Computed values

r²SCAN+rVV10 run on BaAl (R-3m, rhombohedral) finished: heat of formation = -0.24 eV per atom
r²SCAN+rVV10 with HSE06 band edges run on R3m MoS2(0001) on P42/mnm SnO2(101) finished: valence band offset (film relative to the substrate) = 2.32 eV, conduction band offset (film relative to the substrate) = 0.88 eV
r²SCAN+rVV10 shifted to the HSE06 gap run on Mg4MnSe5 (I-4) finished: refractive index in the long-wavelength limit = 2.13, high-frequency relative permittivity = 4.52, real part of the complex refractive index at 589 nm = 2.21, birefringence Δn at long wavelengths = 0.000, birefringence Δn at 589 nm = 0.001, νd = 17
r2SCAN run on GdMn4Al8 (I4/mmm, tetragonal) finished: DOS at the Fermi level = 0.45 per eV per atom
r2SCAN run on Y3AsO6 (Cmc21, orthorhombic) finished: rate of change of the band gap with pressure = -31.0 meV/GPa, theoretical derivative of the band gap with respect to ln V = 3.72 eV, incompressibility K = 120 GPa
MACE-MPA-0 (machine-learned potential) run on In3AlNP3 (Cm, monoclinic), sheared by +1.8% between the [001] and [010] axes (remark: without LO-TO splitting) finished: ω_max(Γ) = 488 cm⁻¹
r²SCAN+rVV10 run on C9H12N2O3S (P-1) finished: n-type DOS effective mass = 5.8 mₑ, CB effective density of states at 300 K = 3.5e+20 cm⁻³, splitting between the lowest and second-lowest conduction bands = 0.15 eV, effective mass (holes) = 12 mₑ, valence band DOS mass = 12 mₑ, hole effective density of states (Nv) at 300 K = 1e+21 cm⁻³
r2SCAN run on CaLaRhPd (Amm2, orthorhombic) finished: Ca 3d partial density of states at the Fermi level per eV per Ca atom = 0.10, La 5d partial density of states at the Fermi level per eV per La atom = 0.19, La 4f partial density of states at the Fermi level per eV per La atom = 0.022, Rh 4d partial density of states at the Fermi level per eV per Rh atom = 0.10, Pd 4d partial density of states at the Fermi level per eV per Pd atom = 0.048
r²SCAN+rVV10 run on Hf2SnS3Te3 (P3m1, trigonal) finished: incompressibility = 31 GPa
PET-OMAD-S (machine-learned potential) run on NbMoB2 (Amm2, orthorhombic) finished: lowest zone-center optical phonon frequency (negative if imaginary) = 204.3 cm⁻¹
r²SCAN+rVV10 shifted to the HSE06 gap run on KLaCdBr6 (P-31c, trigonal) finished: refractive index in the long-wavelength limit = 1.81, high-frequency relative permittivity = 3.26, real part of the complex refractive index at 589 nm = 1.85, birefringence Δn at long wavelengths = 0.025, birefringence Δn at 589 nm = 0.030, νd = 27
r2SCAN run on Ti4GeSi7 (I212121, orthorhombic) finished: F_vib(50 K) = 50 meV atom⁻¹, F_vib(100 K) = 49 meV atom⁻¹, F_vib(200 K) = 40 meV atom⁻¹, F_vib(298 K) = 21 meV atom⁻¹, F_vib(600 K) = -74 meV atom⁻¹, F_vib(1000 K) = -258 meV atom⁻¹
r²SCAN+rVV10 shifted to the HSE06 gap run on C10H12Cl4CoN2 (P-1, triclinic) finished: refractive index in the long-wavelength limit = 1.68, high-frequency relative permittivity = 2.84, real part of the complex refractive index at 589 nm = 1.71, birefringence Δn at long wavelengths = 0.174, birefringence Δn at 589 nm = 0.186, νd = 34
r²SCAN+rVV10 run on Fr2(OH)Br (P21/m, monoclinic) finished: hole effective mass along b = 2.2 mₑ, effective mass of holes in the c direction = 4.4 mₑ
PBEsol run on Ta2GaC MAX phase (P63/mmc, hexagonal), (0001) plane strained biaxially by -2% finished: near-Fermi-level density of states (DOS, window half-width ≈ 0.2 eV) = 0.349 states/eV per atom, E_strain = 11.49 meV atom⁻¹, mean in-plane stress (negative in compression) = -6.973 GPa
HISS run on HfSe3 (P21/m), -1.5% biaxial strain in the (001) plane finished: theoretical minimum vertical band gap = 1.427 eV
mBEEF run on Fr2CuCl5 (P4/mmm, tetragonal) finished: volume per atom = 36.1 Å3/atom
r2SCAN run on CaMg2Ga2 (C2/m, monoclinic) finished: Re(ε) at 633 nm = 3.3, ε2 at 633 nm = 27
r2SCAN run on Ti2RhSn (P4/mmm, tetragonal) finished: absorption cross section per particle volume (C_abs/V) for a small sphere immersed in water, 400 to 700 nm = 17 μm²/μm³, absorption cross section per particle volume (C_abs/V) for a small sphere immersed in water, 700 to 1350 nm = 5.3 μm²/μm³
r2SCAN run on Sc2(CN2)3 (01-12) (R-3c, rhombohedral) finished: VBM depth below vacuum = 6.62 eV
HSE06 + SOC run on johachidolite (CaAlB3O7), hole carriers finished: S (300 K, doping 1e+18 cm⁻³) = 753 μV K⁻¹, S (300 K, doping 1e+19 cm⁻³) = 554 μV K⁻¹, S (300 K, doping 1e+20 cm⁻³) = 356 μV K⁻¹, S (300 K, doping 1e+21 cm⁻³) = 158 μV K⁻¹
r²SCANh run on LiSiNO (R3m, rhombohedral) finished: theoretical band gap Eg = 5.62 eV
r2SCAN run on TmCuMo2O8 (C2/c, monoclinic) finished: incompressibility = 139 GPa
r2SCAN run on Ba2Pd6AlAs (R-3m) finished: absorptive part of the interband relative permittivity at 3 eV = 9.6, absorptive part of the interband relative permittivity at 5 eV = 4.9